First-principles data

With HSE06 + spin-orbit coupling, we obtain for free holes in strontium hexafluorogermanate [R-3] (remark: The holes are so heavy that they may hop rather than move in bands, which the calculation assumes) a Seebeck coefficient (1e+18 cm⁻³ doping, 300 K) of 838 μV/K, a Seebeck coefficient (1e+19 cm⁻³ doping, 300 K) of 639 μV/K, a Seebeck coefficient (1e+20 cm⁻³ doping, 300 K) of 441 μV/K and a Seebeck coefficient (1e+21 cm⁻³ doping, 300 K) of 244 μV/K.

With HSE06 + spin-orbit coupling, we obtain for electrons in the conduction band of Rb4Mg3H10 [Cmce] a Seebeck coefficient (1e+18 cm⁻³ doping, 300 K) of -476 μV/K, a Seebeck coefficient (1e+19 cm⁻³ doping, 300 K) of -282 μV/K and a Seebeck coefficient (1e+20 cm⁻³ doping, 300 K) of -124 μV/K.